compound  space group  method  result
orthorhombic Ge1 Ti1 V1  Ima2  DFT (PBEsol)  conventional cell volume (Z = 4) 176.1 Å³
triclinic Cu3 Ga3 O4 S2  P-1  DFT (PBEsol)  conventional cell volume (Z = 1) 157.5 Å³
triclinic Al1 Na1 Sn5  P1  DFT (PBE)  conventional cell volume (Z = 1) 231.0 Å³
cubic Laves phase ZrCo2  -  r2SCAN meta-GGA  conventional cell volume 335.0 Å³; number of formula units Z 8
Zr4RhAg  Cmmm  r2SCAN meta-GGA  conventional cell volume 242.1 Å³; number of formula units Z 2
Ta2NbC3  Immm  r2SCAN meta-GGA  conventional cell volume 133.9 Å³; number of formula units Z 2
orthorhombic La2 O7 W1  P2_12_12_1  r2SCAN+rVV10  conventional cell volume 507.6 Å³; number of atoms in the cell 40
monoclinic In5 P3 Sb2  Cm  DFT (PBE)  conventional cell volume 611.3 Å³; number of formula units Z 2
CdI2-type germanium diiodide  P-3m1  rev-vdW-DF2  conventional cell volume 107.6 Å³; number of atoms in the cell 3; volume per atom 35.88 Å³
hexagonal Cu3 In3 Pd2  P-62m  DFT (PBEsol)  conventional cell volume 129.7 Å³; number of atoms in the cell 8; volume per atom 16.21 Å³
hexagonal Li2 Pb1 Si1  P6_3/mmc  LAK  conventional cell volume (Z = 2) 189.9 Å³; volume per atom 23.74 Å³
cubic rubidium hexafluoroscandate  Fm-3m  r2SCAN meta-GGA  conventional cell volume 793.9 Å³; number of atoms in the cell 40
tetragonal Bi3 P1 S4 Y4  I-42m  PET-OMat-S (machine-learned potential)  conventional cell volume (Z = 2) 580.2 Å³
tetragonal B1 Mg2 Pd4 Pt2  I4/mmm  r2SCAN meta-GGA  conventional cell volume (Z = 2) 262.5 Å³; volume per atom 14.59 Å³
MgPt6Pd  Fm-3m  HSE06 hybrid DFT  conventional cell volume 481.3 Å³; number of atoms in the cell 32
monoclinic Ge1 Ni1 Pd1 Si1  P2_1/m  DFT (PBEsol)  conventional cell volume (8 atoms) 111.1 Å³
tetragonal Cu1 N2 Sb1  I-42d  r2SCAN meta-GGA  conventional cell volume (16 atoms) 213.3 Å³
rhombohedral ordered CdTe0.25Se0.75  R3m  r2SCAN+rVV10  conventional cell volume (hexagonal axes, 24 atoms) 716.9 Å³
monoclinic Co5 Fe3 Ni2  Cm  MACE-MPA-0 (machine-learned potential)  conventional cell volume 225.6 Å³; number of formula units Z 2
rhombohedral Ge2 Pb2 Se1 Te3  R-3m  MACE-MPA-0 (machine-learned potential)  conventional cell volume (hexagonal axes) 713.0 Å³; number of formula units Z 3
monoclinic O7 Si2 Sr1 Zr1  P2_1/c  r2SCAN+rVV10  conventional cell volume (Z = 4) 583.0 Å³
orthorhombic Cu1 Li1 Mn1 O4  Imma  r2SCAN+U  conventional cell volume 272.4 Å³; number of atoms in the cell 28
Au7AgCoSn3  Imm2  DFT (PBEsol)  conventional cell volume (Z = 2) 425.0 Å³
Ni3SiO5  C2/m  r2SCAN meta-GGA  conventional cell volume 337.7 Å³; number of formula units Z 4